We ran r2SCAN+rVV10 on monoclinic In2SnSe4 (No. 12) and found that its onset of interband transitions is 0.79 eV, its solar absorptance at zero transmittance is 64 %, its daylight transmittance of a 10 nm film is 42 %, its width of the hyperbolic region is 0.00 eV and its mean interband ε″ (800–2500 nm) is 4.8.